{"formula": "argutite (germanium oxide)", "case": "substitutional fluorine on the oxygen site adjacent to a germanium monovacancy", "xc": "r²SCAN", "remark": "the host may rearrange around F_O–v_Ge(0); F_O–v_Ge can rearrange into a lower defect", "metastable transition level above valence band (0/-1) [eV]": 0.28}
{"formula": "cubic scandium(III) oxide", "case": "substitutional magnesium on the scandium site adjacent to a scandium monovacancy", "xc": "r²SCAN", "remark": "Mg_Sc–v_Sc(-4) may not be converged", "metastable transition level above valence band (-3/-4) [eV]": 1.36}
{"formula": "β-gallia", "sg": "C2/m, no. 12", "case": "substitutional hafnium on the gallium site adjacent to substitutional sulfur on the oxygen site", "xc": "r²SCAN", "metastable transition level above valence band (+4/+3) [eV]": -0.36, "metastable transition level above valence band (+3/+2) [eV]": 0.73, "metastable transition level above valence band (+2/+1) [eV]": 0.04}
{"formula": "alpha-Al2O3", "sg": "R-3c", "case": "Ge on Al's site next to interstitial O", "xc": "r²SCAN", "metastable transition level above valence band (+1/0) [eV]": 3.14, "metastable transition level above valence band (0/-1) [eV]": 2.63, "metastable transition level above valence band (-1/-2) [eV]": 5.22, "metastable transition level above valence band (-2/-3) [eV]": 5.31}
{"formula": "monoclinic hafnium dioxide", "sg": "P21/c, no. 14", "case": "substitutional sulfur on the oxygen site adjacent to substitutional tungsten on the hafnium site", "xc": "r²SCAN", "remark": "S_O–W_Hf(+8) may not be converged; the host may rearrange around S_O–W_Hf(+8); a level of S_O–W_Hf may be missing", "metastable transition level above valence band (+8/+7) [eV]": 0.37}
{"formula": "A-lanthanum(III) oxide", "case": "lanthanum–oxygen divacancy", "xc": "HSE06", "remark": "the host may rearrange around v_La–v_O(+1); the host may rearrange around v_La–v_O(0)", "metastable transition level above valence band (+1/0) [eV]": 1.93, "metastable transition level below conduction band (+1/0) [eV]": 3.38}
{"formula": "4H-silicon carbide", "case": "substitutional nitrogen on the carbon site adjacent to hydrogen at an interstitial site", "xc": "r²SCAN", "metastable transition level above valence band (+2/+1) [eV]": 1.43, "metastable transition level above valence band (+1/0) [eV]": 0.09}
{"formula": "c-indium sesquioxide", "case": "substitutional silicon on the indium site adjacent to an indium monovacancy", "xc": "HSE06", "remark": "the host may rearrange around Si_In–v_In(+1)", "metastable transition level above valence band (+1/0) [eV]": 1.96, "metastable transition level below conduction band (+1/0) [eV]": 0.64}